Computed values

1. C₁₆H₂₃N₃O₆ [P1]: r2SCAN+rVV10 elastic constant (C24) -1.1 GPa, elastic constant (C25) 0.8 GPa, elastic constant (C26) -0.3 GPa, elastic constant (C34) -0.8 GPa, elastic constant (C35) 3.7 GPa, elastic constant (C36) 1.0 GPa
2. La₄AsTeSe₂ [P2/m]: r2SCAN+rVV10 elastic constant (C11) 117 GPa, elastic constant (C12) 36.9 GPa, elastic constant (C13) 54.4 GPa, elastic constant (C22) 119 GPa, elastic constant (C23) 55.1 GPa, elastic constant (C33) 98.1 GPa
3. Y5AsS4 [Immm]: DFT-r2SCAN elastic constant (C44) 33.4 GPa, elastic constant (C55) 99.2 GPa, elastic constant (C66) 31.7 GPa
4. CdZnS₂ [I4̄2d]: DFT-r2SCAN elastic constant (C11) 90.1 GPa, elastic constant (C12) 59.6 GPa, elastic constant (C13) 59.1 GPa, elastic constant (C33) 84.4 GPa, elastic constant (C44) 35.9 GPa, elastic constant (C66) 35.2 GPa
5. Y₃NiGe₃ [C2/m]: DFT-r2SCAN elastic constant (C11) 175 GPa, elastic constant (C12) 52.6 GPa, elastic constant (C13) 32.9 GPa, elastic constant (C22) 179 GPa, elastic constant (C23) 68.1 GPa, elastic constant (C33) 171 GPa
6. Y₂MgZn₄ [C2/m]: DFT-r2SCAN elastic constant (C46) -11.2 GPa
7. ScVB₃ [Cmcm]: DFT-r2SCAN elastic constant (C11) 408 GPa, elastic constant (C12) 106 GPa, elastic constant (C13) 103 GPa, elastic constant (C22) 554 GPa, elastic constant (C23) 59.0 GPa, elastic constant (C33) 550 GPa
8. K₂NaInP₂ [Ibam]: r2SCAN+rVV10 elastic constant (C11) 50.3 GPa, elastic constant (C12) 18.3 GPa, elastic constant (C13) 11.7 GPa, elastic constant (C22) 48.1 GPa, elastic constant (C23) 19.4 GPa, elastic constant (C33) 56.4 GPa